Ge₄Se₃S (space group P1̄, triclinic) was studied in r²SCAN, where its large-polaron binding energy for holes equals 20 meV and its Fröhlich polaron binding energy Ep (electron) equals 12 meV.